{"formula": "ordered K0.5Na0.5PbBr3", "sg": "R3", "xc": "r2SCAN shifted to the HSE06 gap + SOC", "refractive index n (λ → ∞)": 2.05, "ε∞": 4.21, "RI at 589 nm": 2.21, "Δn(λ → ∞)": 0.010, "birefringence value (Δn) at λ = 589 nm": 0.012, "energy at which direct absorption first reaches 1 per micrometre [eV]": 2.48}
{"formula": "TiAg3RbSe4", "sg": "P-43m", "xc": "r2SCAN+rVV10 shifted to the HSE06 gap", "refractive index n (λ → ∞)": 2.32, "ε∞": 5.40, "RI at 589 nm": 2.52, "energy at which direct absorption first reaches 1 per micrometre [eV]": 2.86, "calculated absorption onset relative to the band gap [eV]": 0.72, "energy at which direct absorption first reaches 10 per micrometre [eV]": 3.05}
{"formula": "NpPrO2I2", "sg": "P4mm", "xc": "r2SCAN+rVV10 shifted to the HSE06 gap", "refractive index n (λ → ∞)": 2.11, "ε∞": 4.46, "RI at 589 nm": 2.17, "Δn(λ → ∞)": 0.124, "birefringence value (Δn) at λ = 589 nm": 0.146, "Abbe value": 23}
{"formula": "C4H8Li2O8", "sg": "P-1", "xc": "r2SCAN+rVV10 shifted to the HSE06 gap", "refractive index n (λ → ∞)": 1.56, "ε∞": 2.42, "RI at 589 nm": 1.57, "Δn(λ → ∞)": 0.057, "birefringence value (Δn) at λ = 589 nm": 0.060, "Abbe value": 64}
{"formula": "ZnVP2O7", "sg": "P-1", "xc": "r2SCAN+U shifted to the HSE06 gap", "refractive index n (λ → ∞)": 1.71, "ε∞": 2.93, "RI at 589 nm": 1.73, "Δn(λ → ∞)": 0.039, "birefringence value (Δn) at λ = 589 nm": 0.042, "Abbe value": 58}
{"formula": "As2TeSeI2", "sg": "Pm", "xc": "r2SCAN+rVV10 shifted to the HSE06 gap", "refractive index n (λ → ∞)": 3.61, "ε∞": 13.1, "RI at 589 nm": 5.15, "Δn(λ → ∞)": 0.623, "birefringence value (Δn) at λ = 589 nm": 2.463, "energy at which direct absorption first reaches 1 per micrometre [eV]": 1.60}
{"formula": "C6H12N2O4Pd", "sg": "P-1", "xc": "r2SCAN+rVV10 shifted to the HSE06 gap", "refractive index n (λ → ∞)": 1.72, "ε∞": 2.96, "RI at 589 nm": 1.75, "Δn(λ → ∞)": 0.203, "birefringence value (Δn) at λ = 589 nm": 0.224, "Abbe value": 39}
{"formula": "AlNaRb2As2", "sg": "Ibam", "xc": "r2SCAN+rVV10 shifted to the HSE06 gap", "refractive index n (λ → ∞)": 2.51, "ε∞": 6.28, "RI at 589 nm": 2.92, "Δn(λ → ∞)": 0.101, "birefringence value (Δn) at λ = 589 nm": 0.202, "energy at which direct absorption first reaches 1 per micrometre [eV]": 2.12}